DFT results

| compound | symmetry | functional | remark | result |
|---|---|---|---|---|
| SiS$_2$ | P2$_1$/c | r2SCAN+D3(BJ) | - | unit-cell volume (Z = 4) 273.8 Å³ |
| InIrO4 | I41md | DFT-r2SCAN | - | conventional cell volume (Z = 4) 282.7 Å³; volume per atom 11.78 Å³ |
| GeC | R$\bar{3}$m | CHGNet 0.3.0 (machine-learned potential) | - | unit cell volume (hexagonal axes, Z = 6) 153.5 Å³ |
| SnNiBr$_6$ | P$\bar{3}$1c | r2SCAN+U+rVV10 | - | cell volume V 453.8 Å³; number of atoms in the cell 16 |
| AlCaAsS | P3m1 | DFT-r2SCAN | - | volume of the unit cell (4 atoms) 93.64 Å³ |
| AgYBaSSe$_2$ | Cmcm | DFT-PBEsol | - | cell volume 595.3 Å³; number of formula units Z 4 |
| BiAu$_2$Sr$_2$ | P4/mbm | r2SCAN+rVV10 | - | cell volume V 279.7 Å³; number of formula units Z 2 |
| FeK$_3$O$_3$ | C2/m | DFT-r2SCAN | - | volume of the conventional unit cell 495.9 Å³; number of formula units Z 4 |
| zinc-blende CdTe | F-43m | DFT-PBEsol | - | cell volume V 273.8 Å³; number of atoms in the cell 8 |
| B$_7$P$_2$N$_3$Sb$_2$ | R3m | GAM | - | cell volume (hexagonal axes) 460.7 Å³; number of formula units Z 3 |
| PbSi$_2$C$_2$Sn | Cm | DFT-PBE | - | unit-cell volume 458.6 Å³; number of formula units Z 4 |
| Nb$_3$SeS | Cmcm | r2SCAN+D3(BJ) | - | cell volume V (20 atoms) 369.2 Å³ |
| C40 NbSi$_2$ | P6$_4$22 | DFT-HSE06 | - | conventional cell volume (Z = 3) 129.8 Å³ |
| PdPtGeSi | P2$_1$/m | PET-MAD-S 1.6 (machine-learned potential) | - | volume of the conventional unit cell (8 atoms) 125.4 Å³ |
| Au$_2$Pd$_2$Mo | P$\bar{3}$m1 | OFR2 | - | cell volume V (5 atoms) 79.05 Å³; volume per atom 15.81 Å³ |
| Sn2TeS | P4/mmm | DFT-r2SCAN | - | unit cell volume (4 atoms) 115.0 Å³ |
| WNb$_2$TaO$_8$ | Cmm2 | SevenNet-0 (machine-learned potential) | doubtful: it relaxed to a cell whose proportions differ from the given one's by over 8% | cell volume 298.2 Å³; number of atoms in the cell 24 |
| SnCs$_2$Cl$_2$I$_2$ | I4/mmm | DFT-r2SCAN | - | unit cell volume (Z = 2) 602.2 Å³ |
| Al$_4$CoIr$_5$ | P4/mmm | DFT (LDA) | - | unit cell volume 129.5 Å³; number of formula units Z 1 |
| NiYSrO$_4$ | I4mm | DFT-r2SCAN | - | unit cell volume 168.7 Å³; number of atoms in the cell 14; volume per atom 12.05 Å³ |
| PtNiFe$_2$B$_4$ | Pm | DFT-r2SCAN | doubtful | volume of the unit cell (Z = 1) 70.16 Å³; volume per atom 8.771 Å³ |
| Al$_5$Ru$_2$Ni$_2$Si$_3$ | Fmm2 | DFT-PBEsol | - | volume of the unit cell 707.1 Å³; number of formula units Z 4 |
| CrBi$_{11}$F$_{36}$ | C2 | r2SCAN0 | - | unit cell volume 1241 Å³; number of formula units Z 2 |
| antiperovskite CdNi$_3$C | Pm$\bar{3}$m | DFT-PBEsol | - | unit cell volume (Z = 1) 55.15 Å³; volume per atom 11.03 Å³ |